We ran PET-OMAD-S (machine-learned potential) on CsTlBr₂ in R3̄m, No. 166 and found that its lowest zone-center optical phonon frequency (negative if imaginary) is 35.58 cm^-1. When CoPtF₆ in R3̄, No. 148 (under 3 GPa) is calculated with SevenNet-0 (machine-learned potential), the lowest zone-center optical phonon frequency (negative if imaginary) is 120.1 cm^-1. We ran r2SCAN meta-GGA on BaHfV2O8 in P-3m1 (+2% biaxial strain in the (10-10) plane) and found that its lowest zone-center optical phonon frequency (negative if imaginary) is 20.27 cm^-1, its ⟨ε∞⟩ is 3.572 and its orientationally averaged refractive index in the long-wavelength limit is 1.890. When WPtS₂Se₂ in C2/m, No. 12 is calculated with r2SCAN+rVV10, the lowest zone-center optical phonon frequency (negative if imaginary) is -35.93 cm^-1. We ran r2SCAN meta-GGA on CsNaCdS2 in I-4m2 and found that its lowest zone-center optical phonon frequency (negative if imaginary) is 42.08 cm^-1, its ⟨ε∞⟩ is 4.187, its orientationally averaged refractive index in the long-wavelength limit is 2.046 and its signed birefringence (nε − nω) is -0.151. When MgCd₃S₃Se in P3m1, No. 156 (under 4 GPa) is calculated with optB88-vdW, the lowest zone-center optical phonon frequency (negative if imaginary) is 26.88 cm^-1. We ran AM05 on MgAg₂Te₂ in P3̄m1, No. 164 and found that its lowest zone-center optical phonon frequency (negative if imaginary) is 65.62 cm^-1. We ran PET-OMAD-S (machine-learned potential) on TiZnAl in Immm, No. 71 and found that its lowest zone-center optical phonon frequency (negative if imaginary) is 86.71 cm^-1.